DFT results

Crystal, Space group, Functional, Formation energy [eV per atom]
Ag5 Al4 Zn3, "Cm, No. 8", SevenNet-l3i5 (machine-learned potential), -0.07
Lu4Al2O9, P21/c, r2SCAN0, -3.72
CsCaI2Br, P4/mmm, r2SCAN+rVV10, -1.97
Ga1 La2 Pt1, "P2_1/m, No. 11", DFT-r2SCAN, -0.93
K3 O4 Rh1, "I4/mmm, No. 139", MACE-MPA-0 (machine-learned potential), -1.24
Ag3 In2 Zn1, "C2/c, No. 15", DFT-r2SCAN, -0.01
Al2 Ge2 Mg1 Sr1, "P-3m1, No. 164", PET-OMAD-S (machine-learned potential), -0.31
kesterite Ag2ZnSiS4, -, r2SCANh, -0.65
Fe1 Ga1 Ni1, "P3m1, No. 156", DFT-r2SCAN, -0.23
As1 Nb2 Rb3 Se11, "Cc, No. 9", DFT-PBEsol, -0.73
NiPt2, Pnma, DFT-r2SCAN, -0.10
Ca2 Ge2 Ni1 Rh1, "P-4m2, No. 115", DFT-r2SCAN, -0.65
As1 Pt1 Rb2, "Cmcm, No. 63", r2SCAN+rVV10, -0.51
Ga1 Sc1 Ta1, "P4/nmm, No. 129", DFT-PBEsol, -0.39
C6 Cs2 Li1 Mn1 N6, "Fm-3m, No. 225", DFT-r2SCAN, -0.21
InGaAl2Sb3As, Cm, DFT-r2SCAN, -0.28
Cu1 O11 V4, "Cm, No. 8", DFT-r2SCAN, -2.24
Au1 Hf2 Mn1, "P4/mmm, No. 123", DFT-r2SCAN, -0.30
Cu1 O1 Tl1, "I4/m, No. 87", r2SCAN+U, -0.63
N3 Ru2 Zr1, "P4/mmm, No. 123", r2SCAN+rVV10, -0.29
Al2 As1 Bi3 In2, "P3m1, No. 156", optB88-vdW, -0.05
Ag2 Br8 Na1 Pt1, "P2/m, No. 10", r2SCAN+rVV10, -0.59
Au4 Ga2 In1 Mg1 Y8, "P2/m, No. 10", DFT-PBEsol, -0.65
Co1 Si2 Y1, "Cmcm, No. 63", DFT-r2SCAN, -0.75
C15H9F5N2O3, "P-1, No. 2", r2SCAN+rVV10, -0.39
Ni3 Rb2 S4, "Fmmm, No. 69", MACE-MPA-0 (machine-learned potential), -0.73
ordered Cs0.4Li0.6I, "C2/m, No. 12", PET-OMat-S (machine-learned potential), -1.46
Ba1 Br3 Tl1, "Cmcm, No. 63", r2SCAN+rVV10, -1.83
L12 Pt3In, Pm-3m, optB86b-vdW, -0.36
Dy2 Hg3, "P2_1/m, No. 11", DFT-r2SCAN, -0.51
lanthanum hydroxide oxide (LaO(OH)), "P2_1/m, No. 11", DFT-r2SCAN, -2.78
Ga3 Ni4 Sc2, "Cmce, No. 64", DFT-r2SCAN, -0.56